Computed values

We ran r²SCAN on SrTeO4 (Pbcn) and found that its rms displacement along one axis at 298 K (Sr) is 0.098 Å, its rms displacement along one axis at 298 K (Te) is 0.074 Å and its rms displacement along one axis at 298 K (O) is 0.102 Å.
When hexagonal W3Se2Te4 (P-6m2, hexagonal) ((0001) biaxial strain, ε = +1%) is calculated with N12-SX, the computed band gap is 0.55 eV.
When the monoclinic Sc5SbTe5 (010) surface (C2/m, monoclinic) is calculated with r²SCAN+rVV10, the surface energy is 0.50 J/m².
We ran HSE on tetragonal MgZnSnSe4 (I-4, tetragonal) and found that its computed band gap is 2.19 eV.
When monoclinic Cu2Zn(SO3)2·2H2O (P2_1/c, monoclinic) is calculated with r²SCAN + spin-orbit coupling, the valence spin splitting is 0.00 meV, the valence spin splitting coefficient α is 0.00 eV Å, the conduction spin splitting is 0.00 meV and the conduction spin splitting coefficient α is 0.00 eV Å.
When amorphous Ge17S51Te32 is calculated with r²SCAN with HSE06's shift (remark: a learned potential made the glass; this method failed a lab check: Tauc gap, between like materials), the computed Tauc gap is 1.160 eV.
We ran SCAN on tetragonal Cs3TeO4F (I4/mcm, tetragonal) and found that its computed smallest direct gap is 3.524 eV.
When tetragonal Cs3NiH5 (P4/mbm, tetragonal) is calculated with r²SCAN, the formation energy is -0.25 eV per atom.
We ran HSE on tetragonal Co5Al4Si (P4/mmm, tetragonal) (remark: doubtful; without LO-TO splitting) and found that its highest zone-center phonon frequency is 392 cm⁻¹.
We ran r²SCAN on a pair made of nitrogen substituting for oxygen and nitrogen substituting for oxygen in tetragonal hafnium silicate (HfSiO4) (I4_1/amd, tetragonal) and found that its lowest energy found relative to the nearest pair (charge -2, 4.91 Å apart) is -0.13 eV.
When monoclinic V3O5F3 (Cc, monoclinic) is calculated with r²SCAN+U, the mean field temperature is 57 K, the Curie Weiss temperature is 57 K, the magnon bandwidth is 56 meV, the spin wave stiffness is 10 meV Å² and the exchange stiffness is 0.06 pJ/m.
We ran r²SCAN+rVV10 with HSE06 band edges on interstitial tantalum in sulvanite-type copper tantalum telluride and found that its transition level above valence band (+3/+2) is 0.06 eV, its transition level below conduction band (+3/+2) is 1.66 eV, its transition level above valence band (+2/+1) is 0.49 eV, its transition level below conduction band (+2/+1) is 1.23 eV, its transition level above valence band (+1/0) is 1.13 eV and its transition level below conduction band (+1/0) is 0.58 eV.
We ran r²SCAN + spin-orbit coupling on tetragonal Fe6AlSi (P4/mmm, tetragonal) and found that its spin magnetisation is 1.78 T. Measurements on Fe3Al0.5Si0.5 (alloy) find a saturation moment per atom of 1.38 μB (10 K, spontaneous magnetisation, vibrating sample magnetometer).
When triclinic C16H20Co3N14O12 (P-1, triclinic) is calculated with r²SCAN+rVV10, the nearest neighbours (Co–O) is 2.02 Å and the nearest neighbours (Co–N) is 2.03 Å.
We ran r²SCAN+rVV10 on tetragonal Hf3Se2 (I4/mmm, tetragonal) and found that its bulk modulus is 69 GPa.
We ran r²SCAN+U on rhombohedral NiIn2GeO6 (R3, rhombohedral) and found that its electron density of states mass is 0.24 m_e, its effective density of conduction states at 300 K is 3e+18 per cm³, its distance to the next conduction band of its spin is 2.00 eV, its hole mass is 5.7 m_e, its hole density of states mass is 13 m_e and its effective density of valence states at 300 K is 1.2e+21 per cm³.
We ran r²SCAN on orthorhombic ordered SrMg0.5Zn0.5Cu (Ibam, orthorhombic) and found that its plasma frequency is 4.19 eV, its rms Fermi velocity is 5.60 ×10⁵ m/s, its resistivity times mean free path is 17.3 ×10⁻¹⁶ Ω m², its lowest plasma frequency is 2.69 eV, its highest plasma frequency is 5.09 eV and its resistivity times mean free path along best axis is 12.1 ×10⁻¹⁶ Ω m².
When monoclinic Li4MgCo3O8 (C2/m, monoclinic) is calculated with r²SCAN+U, the mean Bader basin volume (Li) is 2.8 Å³, the mean Bader basin volume (Mg) is 4.1 Å³, the mean Bader basin volume (Co) is 7.0 Å³ and the mean Bader basin volume (O) is 11.8 Å³.
We ran GGA-PBEsol on gadolinium aluminate perovskite (remark: in its own antiferromagnetic order) and found that its net magnetic moment is 0.00 μB per atom.
We ran AM05 on trigonal Cd5ZnS2Te4 (P3m1, trigonal) and found that its volume is 29.8 Å³ per atom.
When tetragonal Cs2V5O13 (I4mm, tetragonal) is calculated with derived from displacements and Berry phases for the dielectric response (r²SCAN+U), the lowest polar vibration is 35 cm⁻¹.
When the (10-10) surface of BaSr (P-3m1) (3.7 Å film) is calculated with r²SCAN+SOC, the computed band gap is 0.00 eV.
When hexagonal KUO2(CO3) (P6_3/mmc, hexagonal) is calculated with HSE, the computed band gap is 3.27 eV.
We ran r²SCAN+rVV10 on orthorhombic BaAg2SiSe2S2 (Fmm2, orthorhombic) and found that its band centre from the valence band top (filled shells, Se 4p) is -3.37 eV, its electrons per atom (filled shells, S 3p) is 4.9 and its band centre from the valence band top (filled shells, S 3p) is -3.71 eV.